First-principles data

With r2SCAN, we obtain for Ti5Ga (Cmmm) (+3% uniaxial strain along [001]) a maximum distance from Ti to its first-shell neighbors of 2.912 Å.